Simulation summary

1. L12 MnPt3, (111) facet: r2SCAN (remark: on (111), next to Pt) DFT-r2SCAN energy of side-by-side H2 dissociation products -1.07 eV